Calculated properties

HSE12s run on CrSi2-type TaGe₂, at 20 gigapascals (remark: without LO-TO splitting) finished: highest zone-center phonon = 296 cm-1
vdW-DF2 run on MgLi₂I₄ [#65] finished: formation energy = -1.68 eV/atom
vdW-DF-cx run on ordered SrMo₀.₅W₀.₅O₃ [#2] (remark: doubtful: it includes the strain energy of another functional's geometry) finished: formation energy = -2.59 eV/atom
SG4 run on MgYAl4 [Immm] finished: volume = 19.4 Å³/atom
r2SCAN+rVV10 run on Cd4TeSeS2 [I-42m] finished: formation energy = -0.68 eV/atom
r2SCAN+rVV10 run on TcH₃C₂O₂Cl₂ [#2] finished: hole mass (at 12° from [01−1]) = 3.9 m_e, hole mass (at 5° from [011]) = 6.8 m_e, hole mass (at 5° from the normal to the bc plane) = 20 m_e
AM05 run on AlTi₂TaB₈ [#191] finished: volume = 8.6 Å³/atom
r2SCAN + SOC run on BaC₂ [#15], conduction electrons finished: highest power factor over relaxation time (300 K) = 4.0 ×10¹⁰ W/(m K² s), highest power factor over relaxation time (600 K) = 11 ×10¹⁰ W/(m K² s), highest power factor over relaxation time (900 K) = 22 ×10¹⁰ W/(m K² s)